Sr2ZrSnO6 (Fm-3m, cubic) by LDA+U → conventional cell volume 538.5 Å³, number of formula units Z 4
Zr8C3N5 (Cm, monoclinic) by PET-OMat-S (machine-learned potential) → unit-cell volume 399.9 Å³, number of formula units Z 2
Ca3NdTbTe3Se2 (R3m, rhombohedral) by r²SCAN → unit cell volume (hexagonal axes, 30 atoms) 876.3 Å³
TaNb (P4/nmm) by PET-OMAD-S (machine-learned potential) → volume of the unit cell (4 atoms) 70.39 Å³
RhPdZnGe (P4mm, tetragonal) by PET-OMat-S (machine-learned potential) → volume of the unit cell 58.46 Å³, number of formula units Z 1
GdAu4C4 (P42/nnm, tetragonal) by PBE+U → volume of the conventional unit cell (18 atoms) 347.6 Å³
Heusler Ru2MnSi (Fm-3m, cubic) by rVV10 → unit cell volume 209.9 Å³, number of formula units Z 4, volume per atom 13.12 Å³
Cu3SbTe4 (P-43m) by HSE → volume of the conventional unit cell 224.9 Å³, number of formula units Z 1
NiPtCu3 (Imm2, orthorhombic) by GGA-PBEsol → volume of the unit cell 119.6 Å³, number of formula units Z 2
minium (lead(II,IV) oxide) by r²SCAN+rVV10 → cell volume 512.4 Å³, number of atoms in the cell 28
Mg2PtPd3 (Cmmm, orthorhombic) by r²SCAN+SOC → conventional cell volume 185.0 Å³, number of atoms in the cell 12
TiVP (P-62m, hexagonal) by r²SCAN → volume of the unit cell 122.9 Å³, number of formula units Z 3
CaGe8 (P63mc) by r²SCAN → cell volume V 416.2 Å³, number of formula units Z 2
InGa3O6 (Cm) by SevenNet-0 (machine-learned potential) → conventional cell volume (20 atoms) 237.9 Å³
MgHfGa2 (P4/mmm) by MACE-MPA-0 (machine-learned potential) → unit cell volume 71.42 Å³, number of formula units Z 1
BaSrInRh3O8 (R3m, rhombohedral) by mBEEF → cell volume (hexagonal axes, 42 atoms) 623.9 Å³